C6H6CuIN2O [P2_1/c]; r2SCAN+rVV10; energy above hull (E_hull) 316 meV/atom; cohesive energy per atom 4.67 eV per atom; mass per unit volume 2.70 g/cm^3; formation enthalpy with spin-orbit coupling -0.061 eV per atom
CuMoSbO6 [P42nm]; r2SCAN+U; energy above hull (E_hull) 13 meV/atom; mass per unit volume 6.32 g/cm^3; formation enthalpy with spin-orbit coupling -1.572 eV per atom
FePd3O6 [Cmmm]; r2SCAN+U; energy above hull (E_hull) 23 meV/atom; mass per unit volume 7.10 g/cm^3
SCBO [I-42m]; r2SCAN+U; energy above hull (E_hull) 23 meV/atom; mass per unit volume 4.08 g/cm^3; vs measured: density 4.1 g/cm³ (tetragonal)
AgP2HS6 [C2/c]; r2SCAN meta-GGA; energy above hull (E_hull) 60 meV/atom; cohesive energy per atom 3.14 eV per atom; mass per unit volume 2.86 g/cm^3
C14H12CuN2O8S2 [P-1]; r2SCAN+rVV10; energy above hull (E_hull) 260 meV/atom; cohesive energy per atom 4.97 eV per atom; mass per unit volume 2.04 g/cm^3
Ba2ThCd2Sb4 [C2/m]; r2SCAN+rVV10; energy above hull (E_hull) 0.0 meV/atom; cohesive energy per atom 3.69 eV per atom; mass per unit volume 6.76 g/cm^3; formation enthalpy with spin-orbit coupling -0.953 eV per atom
Rb2AgFeCl6 [Fm-3m]; r2SCAN+U+rVV10; energy above hull (E_hull) 0.0 meV/atom; mass per unit volume 3.56 g/cm^3
C9H11NOS [P-1]; r2SCAN+rVV10; energy above hull (E_hull) 218 meV/atom; cohesive energy per atom 4.68 eV per atom; mass per unit volume 1.41 g/cm^3
CaSnTe2 [P4/mmm]; r2SCAN+rVV10; energy above hull (E_hull) 11 meV/atom; cohesive energy per atom 3.77 eV per atom; mass per unit volume 5.36 g/cm^3; formation enthalpy with spin-orbit coupling -1.083 eV per atom
C7H14MnO12 [P-1]; r2SCAN+U+rVV10; energy above hull (E_hull) 110 meV/atom; mass per unit volume 1.91 g/cm^3
Rb2BaNb2O7 [C2/m]; r2SCAN meta-GGA; energy above hull (E_hull) 0.0 meV/atom; cohesive energy per atom 5.88 eV per atom; mass per unit volume 5.41 g/cm^3
Hf3Au4Sn4 [I-42m]; r2SCAN meta-GGA; energy above hull (E_hull) 0.0 meV/atom; cohesive energy per atom 4.60 eV per atom; mass per unit volume 11.32 g/cm^3; formation enthalpy with spin-orbit coupling -0.470 eV per atom
OsBr5Cl [P-1]; r2SCAN+rVV10; energy above hull (E_hull) 70 meV/atom; cohesive energy per atom 2.67 eV per atom; mass per unit volume 5.06 g/cm^3; formation enthalpy with spin-orbit coupling -0.195 eV per atom
CuPdSbSe3 [P212121]; r2SCAN meta-GGA; energy above hull (E_hull) 0.0 meV/atom; cohesive energy per atom 3.35 eV per atom; mass per unit volume 6.38 g/cm^3; formation enthalpy with spin-orbit coupling -0.327 eV per atom
K2TbYTe4 [P2/m]; r2SCAN+rVV10 (remark: 4f levels left out); energy above hull (E_hull) 0.0 meV/atom; mass per unit volume 4.96 g/cm^3; formation enthalpy with spin-orbit coupling -1.651 eV per atom
K2SnS4 [C2/m]; r2SCAN+rVV10; energy above hull (E_hull) 53 meV/atom; cohesive energy per atom 3.42 eV per atom; mass per unit volume 2.67 g/cm^3; formation enthalpy with spin-orbit coupling -0.898 eV per atom
MgCd(AsO4)F [C2/c]; r2SCAN meta-GGA; energy above hull (E_hull) 0.0 meV/atom; cohesive energy per atom 4.36 eV per atom; mass per unit volume 5.13 g/cm^3
hexagonal zinc indium sulfide [P6_3mc]; r2SCAN+rVV10; energy above hull (E_hull) 79 meV/atom; cohesive energy per atom 3.51 eV per atom; mass per unit volume 4.42 g/cm^3; vs measured: ZnIn2S4 ((III)a layered polytype, R3m): density 4.38 g/cm³
RbHS3 [P2_1]; r2SCAN+rVV10; energy above hull (E_hull) 36 meV/atom; cohesive energy per atom 3.01 eV per atom; mass per unit volume 2.51 g/cm^3
BaMg5Sb4 [P-3m1]; r2SCAN+rVV10; energy above hull (E_hull) 12 meV/atom; cohesive energy per atom 2.96 eV per atom; mass per unit volume 4.27 g/cm^3; formation enthalpy with spin-orbit coupling -0.713 eV per atom
CaCdF4 [P4/mmm]; r2SCAN meta-GGA; energy above hull (E_hull) 2 meV/atom; cohesive energy per atom 4.48 eV per atom; mass per unit volume 4.78 g/cm^3
NaInUCl6 [P-31c]; r2SCAN+U; energy above hull (E_hull) 58 meV/atom; mass per unit volume 3.34 g/cm^3
zircon-type neodymium vanadate; r2SCAN meta-GGA (remark: 4f levels left out); energy above hull (E_hull) 0.0 meV/atom; mass per unit volume 4.93 g/cm^3